tetragonal Au₂Ho in No. 139 / PBE (remark: 4f moments left out) / total spin moment per formula unit 0.00 μB
tetragonal HgPt in No. 85 / r2SCAN / total magnetic moment 0.00 μB per formula unit
orthorhombic UPaBaO₆ in No. 19 / r2SCAN+U / total magnetic moment per formula unit 0.00 μB
monoclinic Y₅S₇ in No. 12 / r2SCAN+rVV10 / magnetic moment 0.00 μB per formula unit
tetragonal Fe₂Cu₆GeS₈ in No. 115 / PBEsol (remark: not the ground state) / net moment per formula unit 5.01 μB
CoPtNi2 in R-3m / PBE (remark: another spin order may be lower) / net magnetic moment 3.27 μB per formula unit
tetragonal Ni₅Pt₂Fe₇ in No. 123 / TASK (remark: another spin order may be lower) / total spin moment 25.32 μB per formula unit
rhombohedral CrAuTeSe in No. 160 / HSE06 / magnetic moment per formula unit 0.00 μB
monoclinic Sc₂SrO₂ in No. 4 / r2SCAN (remark: the magnetic order is undecided) / total spin moment 0.12 μB per formula unit
rhombohedral Bi₃Mn₂ in No. 167 / r2SCAN / magnetic moment 7.08 μB per formula unit
monoclinic BaBeBF₇ in No. 4 / r2SCAN / total spin moment 0.00 μB per formula unit
full-Heusler AlFeCo₂ / LDA / net moment 4.84 μB/formula unit
tetragonal TlKCl₄ in No. 88 / PBE / net moment 0.00 μB/formula unit
Cs2RbCuWTeS4 in P21/m / PBEsol / total spin moment per formula unit 0.00 μB
cubic HfInCsBr₆ in No. 216 / r2SCAN+rVV10 / magnetic moment 0.00 μB/formula unit
Ni2ZrSb in Fm-3m / PBE / magnetic moment 0.00 μB per formula unit